Within anisotropic Eliashberg theory in PBEsol, MoTi3C4 (R-3m, no. 166) is found to have a critical temperature within the anisotropic Migdal–Eliashberg formalism of 8.1 K.
Within anisotropic Eliashberg theory in PBEsol, ReSr3N4 (Fmm2, no. 42) is found to have a critical temperature within the anisotropic Migdal–Eliashberg formalism of 3.7 K.
BiPtTe (P213) was studied in anisotropic Eliashberg theory in PBEsol, where its critical temperature within the anisotropic Migdal–Eliashberg formalism equals 1.3 K. Experimentally, BiPtTe (pyrite type) has a superconducting temperature of 1.15 K.
Ho2CBi (P63/mmc, no. 194) was studied in anisotropic Eliashberg theory in PBEsol, where its critical temperature within the anisotropic Migdal–Eliashberg formalism equals 1.8 K.
RhPo2 (Pa-3) was studied in anisotropic Eliashberg theory in PBEsol, where its critical temperature within the anisotropic Migdal–Eliashberg formalism equals 3.2 K.
Within anisotropic Eliashberg theory in PBEsol, Tl2Cu2Se3 (I4/mmm) is found to have a critical temperature within the anisotropic Migdal–Eliashberg formalism of 1.2 K.
Within anisotropic Eliashberg theory in PBEsol, Ru2MgSi (Fm-3m, no. 225) is found to have a critical temperature within the anisotropic Migdal–Eliashberg formalism of 0.5 K.
Within anisotropic Eliashberg theory in PBEsol, Ga4La (I4/mmm, no. 139) is found to have a critical temperature within the anisotropic Migdal–Eliashberg formalism of 0.6 K.
Within anisotropic Eliashberg theory in PBEsol, SnAu3Li2 (P-3m1, no. 164) is found to have a critical temperature within the anisotropic Migdal–Eliashberg formalism of 0.8 K.
Within anisotropic Eliashberg theory in PBEsol, CdHgLi2 (Fm-3m, no. 225) is found to have a critical temperature within the anisotropic Migdal–Eliashberg formalism of 0.8 K.
Zn2Ba (P6/mmm, no. 191) was studied in anisotropic Eliashberg theory in PBEsol, where its critical temperature within the anisotropic Migdal–Eliashberg formalism equals 1.3 K.
MoNb3Zr2 (R-3m, no. 166) was studied in anisotropic Eliashberg theory in PBEsol, where its critical temperature within the anisotropic Migdal–Eliashberg formalism equals 7.6 K.